DFT results

Task: estimate the r2SCAN meta-GGA result for Pd14AgSe (Amm2).
Answer: formation enthalpy 0.00 eV per atom

Q: What does HSE06 hybrid DFT give for MgTi2Cr (P4/mmm)?
A: The formation enthalpy is 0.28 eV per atom.

Task: estimate the DFT (PBEsol) result for MoTc2Ga (Fm-3m).
Answer: formation enthalpy -0.09 eV per atom

Q: What does r2SCAN meta-GGA give for ScAlTiO5 (C2/c)?
A: The formation enthalpy is -3.40 eV per atom.

Q: What does SG4 give for InAlS2 (C2/c)?
A: The formation enthalpy is -0.72 eV per atom.

Task: estimate the DFT (PBEsol) result for SbAl7As8 (Pmm2).
Answer: formation enthalpy -0.28 eV per atom

Q: What does DFT (PBEsol) give for In4PAs2Sb (I-4)?
A: The formation enthalpy is -0.15 eV per atom.

Q: What does r2SCAN meta-GGA give for TiCu3Al2 (P-3m1)?
A: The formation enthalpy is -0.27 eV per atom.

Task: estimate the r2SCAN meta-GGA result for La2Rh3Ir3B4 (P2/m).
Answer: formation enthalpy -0.72 eV per atom

Q: What does DFT (PBEsol) give for FrK2AgAu2Sb2 (C2/m)?
A: The formation enthalpy is -0.39 eV per atom.

Task: estimate the DFT (PBEsol) result for La3B3N (P-1).
Answer: formation enthalpy -0.65 eV per atom

Task: estimate the DFT (PBEsol) result for Al2BiSbO8 (Immm).
Answer: formation enthalpy -1.99 eV per atom

Q: What does HSE06 hybrid DFT give for WPt3Ni (C2/c) (remark: doubtful: it includes the strain energy of another functional's geometry)?
A: The formation enthalpy is -0.25 eV per atom.

Task: estimate the r2SCAN meta-GGA result for alpha-BaCr2O7.
Answer: formation enthalpy -2.22 eV per atom

Q: What does r2SCAN meta-GGA give for Sc3CAs (Cmcm)?
A: The formation enthalpy is -1.02 eV per atom.

Task: estimate the r2SCAN meta-GGA result for MgPdTe (F-43m).
Answer: formation enthalpy -0.75 eV per atom